Simulation summary

At the r2SCAN level, CaAuSi3 [I4mm, #107] shows a near-Fermi-level density of states (DOS, window half-width ≈ 0.2 eV) of 0.239 states/eV per atom, an unscreened plasma energy averaged over polarisation directions of 5.501 eV, a ħω_p,ab of 6.402 eV, a directionally averaged resistivity–mean free path product of 16.02 10⁻¹⁶ Ω m² and a product of resistivity and electron mean free path in the ab plane of 12.27 10⁻¹⁶ Ω m².

According to r2SCAN, CoNiAl3 [Imm2] (-0.5% biaxial strain in the (100) plane) has a near-Fermi-level density of states (DOS, window half-width ≈ 0.2 eV) of 0.576 states/eV per atom, a total energy per atom referenced to zero strain of 0.641 meV per atom and an average of the two in-plane principal stresses (tension taken as positive) of -1.475 GPa.

At the PBEsol+SOC level, CoCu2In2 [P3m1, #156] (at 8 GPa) shows a near-Fermi-level density of states (DOS, window half-width ≈ 0.2 eV) of 0.692 states/eV per atom.

At the r²SCAN+rVV10 level, the (10-10) surface of CoMoAs2 [P63/mmc] (8.9 Å film) shows a near-Fermi-level density of states (DOS, window half-width ≈ 0.2 eV) of 0.743 states/eV per atom.

According to vdW-DF-cx, Pt2CuB [P-3m1, #164] has a near-Fermi-level density of states (DOS, window half-width ≈ 0.2 eV) of 0.210 states/eV per atom and an average v_F of 7.225 10⁵ m/s.

At the HSE06 level, the (0001) MnAu3 surface [P63/mmc, #194] (4.7 Å film) (remark: not the ground state) shows a near-Fermi-level density of states (DOS, window half-width ≈ 0.2 eV) of 0.357 states/eV per atom and a largest local magnetic moment (spin contribution) of 4.599 Bohr magnetons.

At the rMS-RPBEl level, Nb2Ir3 [I4/mmm, #139] shows a near-Fermi-level density of states (DOS, window half-width ≈ 0.2 eV) of 0.865 states/eV per atom.

According to PBEsol, NbFePt2 [P4/mmm, #123] (on the lattice of NbZnPt2) has a near-Fermi-level density of states (DOS, window half-width ≈ 0.2 eV) of 0.832 states/eV per atom, an average v_F of 2.141 10⁵ m/s, a spin polarisation in the vicinity of the Fermi level of -66.09 % and a largest local magnetic moment (spin contribution) of 1.776 Bohr magnetons.

At the optB86b-vdW level, CaMgBi [I4/mmm, #139] shows a near-Fermi-level density of states (DOS, window half-width ≈ 0.2 eV) of 0.231 states/eV per atom.

At the LDA level, YSi3 [Cmcm, #63] (at 2 GPa) shows a near-Fermi-level density of states (DOS, window half-width ≈ 0.2 eV) of 0.308 states/eV per atom.

At the r²SCAN+rVV10 level, TaNi [Pnma, #62] shows a near-Fermi-level density of states (DOS, window half-width ≈ 0.2 eV) of 0.698 states/eV per atom.

According to HSE06, SrAg2Ga [R-3m] (+0.8% uniaxial strain along [1-100]) has a near-Fermi-level density of states (DOS, window half-width ≈ 0.2 eV) of 0.457 states/eV per atom, an average v_F of 7.248 10⁵ m/s, a total energy per atom referenced to zero strain of 0.610 meV per atom and an axial stress under uniaxial loading (tensile positive) of 0.867 GPa.

At the HSE06 level, the (11-20) Fe3Ga2 surface [R-3m, #166] (4.0 Å film) (remark: doubtful: the cells may be in different spin or electronic states, so their differences needn't come from the stated change) shows a near-Fermi-level density of states (DOS, window half-width ≈ 0.2 eV) of 0.267 states/eV per atom, a spin polarisation in the vicinity of the Fermi level of 8.05 % and a largest local magnetic moment (spin contribution) of 3.205 Bohr magnetons.

According to r²SCAN+D3(BJ), TiPt2S2Se4 [P-3m1, #164] (-1% biaxial strain in the (0001) plane) has a near-Fermi-level density of states (DOS, window half-width ≈ 0.2 eV) of 0.220 states/eV per atom, a total energy per atom referenced to zero strain of 2.067 meV per atom and an average of the two in-plane principal stresses (tension taken as positive) of -1.588 GPa.

At the r²SCAN+rVV10 level, Pb5SiC4 [R3m] shows a near-Fermi-level density of states (DOS, window half-width ≈ 0.2 eV) of 0.381 states/eV per atom.

According to BEEF-vdW, alpha′-Ag3In (+1% uniaxial strain along [111], other dimensions held) has a near-Fermi-level density of states (DOS, window half-width ≈ 0.2 eV) of 0.326 states/eV per atom and an average v_F of 11.71 10⁵ m/s.